compound; method; density at 300 K [g/cm³]; static bulk modulus [GPa]; bulk modulus at 0 K [GPa]; bulk modulus at 300 K [GPa]; heat capacity at constant pressure at 300 K [J/(mol K)]; specific heat at 300 K [J/(g K)]; measured
anticotunnite magnesium silicide (Mg2Si); r2SCAN; 2.13; 59; 58; 56; 70.5; 0.920; "Mg2Si (Fm-3m): bulk modulus = 57 GPa, heat capacity = 67.9 J/(mol K) (298 K); Mg2Si (cubic, Fm-3m): density = 1.94 g/cm³ (298 K)"